crystal, symmetry, case, theory, remark, result, expt.
NaReO4, Cmcm, -, r2SCAN, -, ρ 4.62 g/cm^3; formation energy with respect to competing phases 31 meV per atom; atomization energy per atom 5.28 eV per atom, NaReO4 (I41/a): density = 5.39 g/cm³
Sr2Sn, P42/mnm, -, r2SCAN, -, ρ 3.26 g/cm^3; atomization energy per atom 2.83 eV per atom; DOS at E_F 0.036 per eV per atom, "Sr2Sn (NiSiTi type, Pnma): density = 4.29 g/cm³ (X-ray diffraction)"
V3SbS6, Cm, -, r2SCAN, -, ρ 4.09 g/cm^3; formation energy with respect to competing phases 120 meV per atom; atomization energy per atom 4.32 eV per atom, -
IrCuAl2, P-6m2, on the lattice of AgCuAl2, r2SCAN, -, average DOS within approximately ±0.2 eV of the Fermi level 0.524 states/eV per atom, -
molybdenum disulphide, -, "two-dimensional crystal, -0.8% biaxial strain in its plane", PET-OMAD-S (machine-learned potential), -, wavenumber of the lowest-lying optical phonon at the Brillouin zone centre (negative if imaginary) 270.0 cm⁻¹, -
Ra2MgCl6, Fm-3m, "gap: HSE06, wavelength: 589, thickness: 500", "r2SCAN+rVV10 with independent particles and HSE06's gap, where absorption reaches 1 per μm", -, photon energy at which the absorption coefficient reaches 1 μm⁻¹ 6.41 eV, -
alpha-thorium(IV) chloride, -, -, r2SCAN+rVV10, -, E_form -2.59 eV per atom, "formation enthalpy = -1186.8 kJ/mol, or -2.4601 eV/atom (tetragonal, 298 K)"
D022 TaAl3, I4/mmm, -, PBEsol, without LO-TO splitting, highest Γ-point phonon frequency 360 cm⁻¹, -
boron trioxide-II, -, -, PBE, -, ρ 3.02 g/cm^3; formation energy with respect to competing phases 31 meV per atom; atomization energy per atom 6.71 eV per atom, "density = 3.11 g/cm³ (B2O3-II); B2O3 (phase not stated): cohesive energy = 748.81 kcal/mol (single crystal, 0 K)"
Sr2PdO3, Immm, -, r2SCAN+rVV10, -, "calculated direct gap E_g,dir 0.880 eV", -
HfTeSe, P3m1, temperature: 300, Boltzmann equation in PET-MAD (on a structure that the potential relaxed and DFT didn't), -, "average lattice thermal conductivity at 300 K from the Boltzmann transport equation with a machine-learned potential 4.70 W/(m K); lattice contribution to the thermal conductivity at 300 K, maximum over all directions (Boltzmann transport, machine-learnt potential) 6.80 W/(m K); lattice contribution to the thermal conductivity at 300 K, minimized over direction (Boltzmann equation, ML interatomic potential) 0.50 W/(m K); ratio of largest to smallest principal lattice thermal conductivity at 300 K from the phonon Boltzmann equation with a machine-learnt potential 12.99; average isotopically pure lattice thermal conductivity at 300 K (BTE, machine-learning potential) 4.80 W/(m K); mode-averaged relative phonon linewidth ⟨Γ/ω⟩ (MLFF + BTE, 300 K) 1.8 %", -
BiSb3Te6, Cm, "two-dimensional crystal, 2 layers", PBE+D3(BJ), -, cleavage energy 0.63 J/m2, -
wurtzite germanium carbide, P63mc, -, PBEsol, -, conduction-band effective mass 0.33 m_0, -
KNb2O3N, Pmm2, -, r2SCAN+rVV10, -, calculated band gap E_g 0.29 eV, -
K6ZrTi2O9, Cm, -, r2SCAN, -, E_form -2.66 eV per atom, -
La2CrO6, I-42m, -, r2SCAN, -, E_form -2.97 eV per atom, -